At the GGA-PBEsol level, Rb1 Sc1 Te2 in P-3m1 (remark: doubtful) shows an average ε_∞ of 8.473 and an isotropically averaged refractive index n(λ → ∞) of 2.911.

According to GGA-PBEsol, Sr2Ta2O7 (strontium pyrotantalate) in Cmcm (+2.25% shear strain between [100] and [001]) has an average ε_∞ of 4.519 and an isotropically averaged refractive index n(λ → ∞) of 2.126.

At the GGA-PBEsol level, In2Ge2O7 in Fd-3m shows an average ε_∞ of 4.845, an isotropically averaged refractive index n(λ → ∞) of 2.201 and a birefringence n_∥ − n_⊥ relative to the optic axis of 0.000.

According to GGA-PBEsol, Al7 As3 P2 Sb2 in R3m (remark: doubtful) has an average ε_∞ of 9.986 and an isotropically averaged refractive index n(λ → ∞) of 3.160.

According to GGA-PBEsol, B1 In1 N2 in P-4m2 (remark: doubtful) has an average ε_∞ of 8.510, an average κ_L at room temperature of 38.43 W/(m K), a basal-plane (⊥ c) lattice thermal conductivity at room temperature of 41.19 W/(m K), a mean phonon thermal conductivity κ_ph at room temperature, excluding phonon-isotope scattering of 38.76 W/(m K) and an isotropically averaged refractive index n(λ → ∞) of 2.917.

At the GGA-PBEsol level, ordered CdS0.6Te0.4 in C2 (remark: doubtful) shows an average ε_∞ of 7.691 and an isotropically averaged refractive index n(λ → ∞) of 2.773.

At the r2SCAN+D3(BJ) level, Cs1 I2 in C2/m (+1% biaxial strain in the (100) plane) shows an average ε_∞ of 3.982 and an isotropically averaged refractive index n(λ → ∞) of 1.996.

According to GGA-PBEsol, LiAlS2 in I-42d has an average ε_∞ of 4.400, an isotropically averaged refractive index n(λ → ∞) of 2.098 and a birefringence n_∥ − n_⊥ relative to the optic axis of 0.039.